Computed values

Ba₂BiUO₆ (R-3, no. 148) | r2SCAN | magnetization M 0.00 Bohr magnetons per atom
SrBe2As2 (P-3m1) | r²SCAN+rVV10 | magnetization M 0.00 Bohr magnetons per atom
Pb₃MgZnTe₅ (R3m, no. 160) | r2SCAN | magnetization M 0.00 Bohr magnetons per atom
LiMnP (R-3m, no. 166) | r2SCAN | magnetization M 0.00 Bohr magnetons per atom
K₂Y₃Mn₂Te₈ (P-3m1, no. 164) | PBE | magnetization M 0.60 Bohr magnetons per atom
CaMoO₃(SeO₃) (P3, no. 143) | r²SCAN+U | magnetization M 0.00 Bohr magnetons per atom
NaCl-type ThC | PBE | magnetization M 0.00 Bohr magnetons per atom
LaAu2Si2 (I4/mmm) | r2SCAN | magnetization M 0.00 Bohr magnetons per atom
BaSn2Te2S (Imm2) | r2SCAN | magnetization M 0.00 Bohr magnetons per atom
Cu2WO4 (Fmm2) | r2SCAN | magnetization M 0.00 Bohr magnetons per atom
UTeO₆ (R-3, no. 148) | HSE06+D3 | magnetization M 0.00 Bohr magnetons per atom
Gd₃UN₄ (I4/mmm, no. 139) | r2SCAN (remark: the magnetic order is undecided) | magnetization M 0.00 Bohr magnetons per atom